Calculated properties

With PET-MAD, harmonic, on a structure that the potential relaxed and DFT didn't, we obtain for monoclinic zirconyl oxalate (ZrO(C2O4)) (space group C2/c) a ratio of the lowest phonon gap's upper edge to its lower (1 if there is no gap) by a learned potential of 1.11, a zero-point energy by a learned potential of 106.2 meV per atom and a vibrational entropy at 298 K by a learned potential of 129.6 J/(mol K). Calculations on ScTa3N6 (space group Ia-3) with PET-MAD, harmonic, on a structure that the potential relaxed and DFT didn't yield a ratio of the lowest phonon gap's upper edge to its lower (1 if there is no gap) by a learned potential of 1.19, a zero-point energy by a learned potential of 72.6 meV per atom and a vibrational entropy at 298 K by a learned potential of 181 J/(mol K). With PBEsol+DMFT, we obtain for tetragonal Nb₂WAl (space group P4/mmm) an electronic heat capacity coefficient γ of 7.668 mJ/(mol K²). With r2SCAN, we obtain for trigonal SrIr₂P₂ (space group P3₂21) an isochoric heat capacity (50 K) of 31.5 J/(mol K), an isochoric heat capacity (100 K) of 65.5 J/(mol K), an isochoric heat capacity (200 K) of 98.5 J/(mol K), an isochoric heat capacity (298 K) of 110.5 J/(mol K), an isochoric heat capacity (600 K) of 121.0 J/(mol K) and an isochoric heat capacity (1000 K) of 123.5 J/(mol K). Calculations on hexagonal SrPtIn (space group P-62m) with r2SCAN yield an energy above hull of 28 meV/atom, a cohesive energy of 4.15 eV/atom, a states at Fermi level of 0.52 per eV per atom, an unenhanced Sommerfeld coefficient of 3.69 mJ/(mol K²), a density of 9.01 g/cm³ and a formation energy with spin-orbit coupling of -0.820 eV/atom. Calculations on Li2CrOsO6 (space group P21/c) with r2SCAN yield an energy above hull of 66 meV/atom, a cohesive energy of 4.96 eV/atom, a states at Fermi level of 0.17 per eV per atom, an unenhanced Sommerfeld coefficient of 4.1 mJ/(mol K²), a density of 6.29 g/cm³ and a formation energy with spin-orbit coupling of -1.783 eV/atom. Calculations on beta-niobium monohydride (NbH) with PBEsol+DMFT yield an electronic heat capacity coefficient γ of 1.378 mJ/(mol K²). Calculations on tetragonal silicon ditelluride (SiTe2) (space group I-42d) with LDA (remark: doubtful: it relaxed to a cell whose proportions differ from the given one's by over 8%) yield a lowest optical phonon at the zone centre (negative if imaginary) of 41.24 cm⁻¹, a mean linear thermal expansion coefficient at 300 K of 22.31 10⁻⁶/K, a mean Grüneisen parameter at 300 K of 0.580, a heat capacity at constant pressure at 300 K of 69.96 J/(mol K) and an entropy at 298.15 K of 122.49 J/(mol K). Calculations on monoclinic RhPt₃Si₄ (space group Pm) with r2SCAN yield an energy above hull of 0.0 meV/atom, a cohesive energy of 5.92 eV/atom, a states at Fermi level of 0.22 per eV per atom, an unenhanced Sommerfeld coefficient of 4.16 mJ/(mol K²), a density of 11.31 g/cm³ and a formation energy with spin-orbit coupling of -0.754 eV/atom. With r2SCAN, we obtain for hexagonal Mo₂Pd₆Ag (space group P-6m2) an energy above hull of 71 meV/atom, a cohesive energy of 4.31 eV/atom, a states at Fermi level of 0.76 per eV per atom, an unenhanced Sommerfeld coefficient of 16.20 mJ/(mol K²) and a density of 11.23 g/cm³. With PBEsol, we obtain for hexagonal HfPdSi (space group P-62m) a lowest optical phonon at the zone centre (negative if imaginary) of 94.77 cm⁻¹, a mean linear thermal expansion coefficient at 300 K of 8.743 10⁻⁶/K, a mean Grüneisen parameter at 300 K of 1.982, a heat capacity at constant pressure at 300 K of 70.32 J/(mol K) and an entropy at 298.15 K of 94.86 J/(mol K). Calculations on Ti2Pt3 (space group Cmcm) with PBEsol+DMFT yield an electronic heat capacity coefficient γ of 7.325 mJ/(mol K²).